First-principles data

| Crystal | Symmetry | Method | Result |
|---|---|---|---|
| orthorhombic Ti₄VZn₅ | #47 | DFT-r2SCAN | elastic constant (C11) 207 GPa; elastic constant (C12) 92.4 GPa; elastic constant (C13) 50.8 GPa; elastic constant (C22) 163 GPa; elastic constant (C23) 94.9 GPa; elastic constant (C33) 193 GPa |
| orthorhombic LaAuGa₂Al | #44 | DFT-r2SCAN | elastic constant (C11) 141 GPa; elastic constant (C12) 49.6 GPa; elastic constant (C13) 71.7 GPa; elastic constant (C22) 150 GPa; elastic constant (C23) 71.8 GPa; elastic constant (C33) 146 GPa |
| triclinic Ni₂CoTi₃(PO₄)₆ | #1 | r2SCAN+U | elastic constant (C44) 63.6 GPa; elastic constant (C55) 62.7 GPa; elastic constant (C66) 63.1 GPa; elastic constant (C14) 0.2 GPa; elastic constant (C15) -3.8 GPa; elastic constant (C16) -3.5 GPa |
| Ni3TiTe4 | P-43m | DFT-r2SCAN | elastic constant (C11) 61.0 GPa; elastic constant (C12) 31.9 GPa; elastic constant (C44) 18.7 GPa |
| monoclinic HfTi₂NiPd₃As₄ | #6 | DFT-r2SCAN | elastic constant (C46) 1.9 GPa |
| triclinic Fe₂₃O₂₅ | #2 | r2SCAN+U | elastic constant (C11) 287 GPa; elastic constant (C12) 133 GPa; elastic constant (C13) 112 GPa; elastic constant (C22) 271 GPa; elastic constant (C23) 122 GPa; elastic constant (C33) 250 GPa |
| C15H19NO | P-1 | r2SCAN+rVV10 | elastic constant (C11) 16.6 GPa; elastic constant (C12) 4.0 GPa; elastic constant (C13) 6.3 GPa; elastic constant (C22) 24.5 GPa; elastic constant (C23) 10.5 GPa; elastic constant (C33) 21.6 GPa |
| hexagonal CrMoSe₂S₂ | #187 | r2SCAN+rVV10 | elastic constant (C11) 174 GPa; elastic constant (C12) 50.0 GPa; elastic constant (C13) 10.1 GPa; elastic constant (C33) 45.3 GPa; elastic constant (C44) 12.7 GPa |
| monoclinic Cu₂CdSnTe₃S | #8 | r2SCAN+rVV10 | elastic constant (C11) 89.5 GPa; elastic constant (C12) 30.0 GPa; elastic constant (C13) 48.3 GPa; elastic constant (C22) 92.1 GPa; elastic constant (C23) 47.1 GPa; elastic constant (C33) 74.5 GPa |
| Mn2Pd3Sn | C2/m | DFT-r2SCAN | elastic constant (C11) 226 GPa; elastic constant (C12) 114 GPa; elastic constant (C13) 93.7 GPa; elastic constant (C22) 199 GPa; elastic constant (C23) 96.9 GPa; elastic constant (C33) 218 GPa |
| monoclinic La₂SnGe | #11 | DFT-r2SCAN | elastic constant (C11) 123 GPa; elastic constant (C12) 25.1 GPa; elastic constant (C13) 38.9 GPa; elastic constant (C22) 109 GPa; elastic constant (C23) 49.8 GPa; elastic constant (C33) 111 GPa |
| cubic Nb₆PtCu | #200 | DFT-r2SCAN | elastic constant (C11) 371 GPa; elastic constant (C12) 110 GPa; elastic constant (C44) 60.8 GPa |
| monoclinic NaCoH₂BP₂O₉ | #14 | r2SCAN+U | elastic constant (C11) 147 GPa; elastic constant (C12) 31.3 GPa; elastic constant (C13) 53.4 GPa; elastic constant (C22) 83.8 GPa; elastic constant (C23) 41.7 GPa; elastic constant (C33) 112 GPa |
| orthorhombic Cu₂NiF₅ | #63 | r2SCAN+U | elastic constant (C44) 19.7 GPa; elastic constant (C55) 14.4 GPa; elastic constant (C66) 8.6 GPa |
| hexagonal Ca₂Ni₁₂Si₇ | #174 | DFT-r2SCAN | elastic constant (C11) 213 GPa; elastic constant (C12) 133 GPa; elastic constant (C13) 143 GPa; elastic constant (C33) 196 GPa; elastic constant (C44) 73.1 GPa |
| PtInGe | C2/m | DFT-r2SCAN | elastic constant (C44) 64.9 GPa; elastic constant (C55) 61.8 GPa; elastic constant (C66) 45.1 GPa; elastic constant (C15) -14.0 GPa; elastic constant (C25) 7.5 GPa; elastic constant (C35) 0.4 GPa |